Computed values

compound  symmetry  method  remark  result
monoclinic Cu$_{8}$Ga$_{2}$Si  C2/m, no. 12  r2SCAN  -  unit cell volume 265.3 Å³; number of formula units Z 2
gamma-TiAl  P4/mmm  PBEsol  -  cell volume V (Z = 1) 31.56 Å³
tetragonal Ru$_{4}$Rh$_{4}$Pt  I4/mmm, no. 139  r2SCAN  -  unit-cell volume (18 atoms) 248.4 Å³; volume per atom 13.80 Å³
NaS  Cmce  PET-OMAD-S (machine-learned potential)  doubtful: it relaxed to a cell whose proportions differ from the given one's by over 8%  cell volume (16 atoms) 353.9 Å³
orthorhombic SrSi$_{2}$O$_{5}$  Cmce, no. 64  r2SCAN  -  volume of the conventional unit cell (Z = 8) 656.0 Å³
Li5PH2  P4/mmm  PBE+D3(BJ)  -  volume of the conventional unit cell 100.1 Å³; number of formula units Z 1
rocksalt BAs  -  MACE-MPA-0 (machine-learned potential)  -  unit-cell volume (Z = 4) 101.5 Å³
monoclinic Cs$_{6}$Fe$_{2}$O$_{5}$  C2/m, no. 12  r2SCAN+U+rVV10  -  cell volume 651.3 Å³; number of formula units Z 2